DFT results

- MnWO4 (P2/c): HSE06+D3 (remark: D3 may have made this false; the highest of several in any direction) LO phonon at Γ 920 cm⁻¹